InGa2AlN2As2 (space group No. 8) / DFT (PBEsol) / unit-cell volume 271.6 Å³ / number of formula units Z 2
Na3LiCl4 (space group Imm2) / OFR2 (remark: doubtful: the cell isn't fully relaxed) / unit-cell volume 387.4 Å³ / number of atoms in the cell 16 / volume per atom 24.21 Å³